At the r2SCAN+rVV10 level, CaIn2Se4 (Cmcm) shows an In NQCC (absolute value) of 224 MHz and an In NQR frequency ν_NQR (highest line) of 37.3 MHz.

At the DFT-r2SCAN level, Cr2Ru2N (R-3m) shows a Ru NQCC (absolute value) of 10.8 MHz, a Ru NQR frequency ν_NQR (highest line) of 2.87 MHz, an EFG V_zz (N) of 0.56 ×10²¹ V/m², a N quadrupolar asymmetry parameter η_Q of 0.29, a N NQCC (absolute value) of 0.276 MHz and a N NQR frequency ν_NQR (highest line) of 0.227 MHz.